DFT results

r2SCAN gives Mo6WTa5 [#71] an energy above the convex hull of 7 meV atom⁻¹, a crystal binding energy relative to isolated atoms of 6.98 eV per atom, an electronic density of states at the Fermi level N(EF) of 0.48 per eV per atom, a band value of the electronic specific heat coefficient of 13.6 mJ/(mol K²), a mass per unit volume of 13.98 g/cm^3 and a heat of formation with spin-orbit effects included of -0.189 eV per atom.
r2SCAN predicts that MnMoW2B4 [#25] has an energy above the convex hull of 8 meV atom⁻¹, a crystal binding energy relative to isolated atoms of 6.63 eV per atom, an electronic density of states at the Fermi level N(EF) of 0.30 per eV per atom, a band value of the electronic specific heat coefficient of 5.68 mJ/(mol K²), a mass per unit volume of 11.74 g/cm^3 and a heat of formation with spin-orbit effects included of -0.426 eV per atom.
r2SCAN gives SnCrCdS4 [#74] an energy above the convex hull of 67 meV atom⁻¹, a crystal binding energy relative to isolated atoms of 3.54 eV per atom, an electronic density of states at the Fermi level N(EF) of 0.25 per eV per atom, a band value of the electronic specific heat coefficient of 4.13 mJ/(mol K²), a mass per unit volume of 4.53 g/cm^3 and a heat of formation with spin-orbit effects included of -0.728 eV per atom.
r2SCAN predicts that Al2Ca4N [#141] has an energy above the convex hull of 0.0 meV atom⁻¹, a crystal binding energy relative to isolated atoms of 3.48 eV per atom, an electronic density of states at the Fermi level N(EF) of 0.27 per eV per atom, a band value of the electronic specific heat coefficient of 4.41 mJ/(mol K²) and a mass per unit volume of 2.27 g/cm^3.